Simulation summary

Within HSEsol, Sr2NiUO6 in P21/c (remark: the magnetic order is undecided) is found to have a magnetic moment per formula unit of 0.00 μB. Within r2SCAN+rVV10, Ba3Nb2O8 in No. 8 is found to have a magnetic moment per formula unit of 0.00 μB. Within r²SCAN, Pd5AuIn3 in P63/mcm is found to have a total spin moment of 0.00 μB per formula unit. Within rev-vdW-DF2, arsenic pentachloride in No. 59 is found to have a total magnetic moment of 0.00 μB/formula unit. RhCo in No. 166 was studied in PBE (remark: another spin order may be lower), where its magnetic moment equals 2.30 μB per formula unit. Within r²SCAN, Ba2Mn2O5 in No. 1 is found to have a total spin moment per formula unit of 0.00 μB. Within r²SCAN, L12 NiPt3 in No. 221 is found to have a magnetic moment of 0.00 μB/formula unit. Within r2SCAN+D4, Li7I8 in No. 8 is found to have a total spin moment of 0.00 μB per formula unit. SrCaLaBiO6 in No. 4 was studied in HSE06, where its net magnetic moment equals 0.00 μB/formula unit. Within r²SCAN, TaVWCrAgAl in P4mm is found to have a total magnetic moment of 0.13 μB/formula unit. Within r2SCAN+rVV10, CsPt2Se3 in No. 166 is found to have a magnetic moment of 0.00 μB/formula unit. In2AlCrTe6 in No. 15 was studied in r2SCAN+rVV10, where its total spin moment equals 0.00 μB per formula unit.